DFT results

Ir2Sr3S7 (C2/m, no. 12) was studied in DFT (PBEsol), where its volume of the unit cell equals 500.3 Å³, its number of atoms in the cell equals 24 and its volume per atom equals 20.85 Å³. Within r2SCAN meta-GGA, PdCo4Fe (P3m1, no. 156) is found to have a unit-cell volume of 71.10 Å³ and a number of formula units Z of 1. Within DFT (PBE), rock-salt tantalum(IV) carbide (Fm-3m, no. 225) is found to have a conventional cell volume of 89.75 Å³, a number of formula units Z of 4 and a volume per atom of 11.22 Å³. carborundum (I-4m2, no. 119) was studied in PET-OMat-S (machine-learned potential), where its unit cell volume equals 216.4 Å³, its number of atoms in the cell equals 20 and its volume per atom equals 10.82 Å³. Within DFT-LDA, zinc-blende mercury oxide is found to have a volume of the unit cell (Z = 4) of 136.7 Å³ and a volume per atom of 17.09 Å³. Within PBE+U, MoEu3C7 (Cmcm, no. 63) is found to have a unit-cell volume (Z = 4) of 674.5 Å³. Mg3ZnO4 (Pm-3m) was studied in r2SCAN meta-GGA, where its unit cell volume equals 75.28 Å³ and its number of formula units Z equals 1. Within r2SCAN meta-GGA, Sn2Ga3ZnY3 (P-62m, no. 189) is found to have a cell volume V (Z = 1) of 199.9 Å³. CrYB4 (Pbam, no. 55) was studied in r2SCAN meta-GGA, where its unit-cell volume equals 236.2 Å³ and its number of formula units Z equals 4. Within LAK, AlBNP (P3m1, no. 156) is found to have a unit-cell volume (Z = 1) of 46.35 Å³. NbSiAs (P4/nmm, no. 129) was studied in optB88-vdW, where its volume of the conventional unit cell equals 99.94 Å³ and its number of formula units Z equals 2. Within r2SCAN meta-GGA, Cu3Sn (Pnma) is found to have a cell volume V of 233.9 Å³ and a number of formula units Z of 4.